AgIn2SbTe2 [Cmc21] by r2SCAN+SOC (remark: The undoped crystal's own electrons and holes change the coefficient by 10 μV/K or more up to 10¹⁸ per cm³ at 300 K, up to 10¹⁹ at 600 K and up to 10²⁰ at 900 K, and the second set's often at heavier doping and lower temperature too. Those values, of which some even have their sign reversed, hang on the gap, and on giving electrons and holes the same relaxation time. r2SCAN usually makes a gap too narrow. HSE06 gives these bands a gap of 0.35 eV) → undoped Seebeck coefficient (c, 300 K) -126 μV/K, undoped Seebeck coefficient (c, 600 K) -72 μV/K, undoped Seebeck coefficient (c, 900 K) -46 μV/K
iridium diphosphide [P2_1/c, No. 14] by HSE06+SOC → undoped Seebeck coefficient (600 K) 420 μV/K, undoped Seebeck coefficient (900 K) 322 μV/K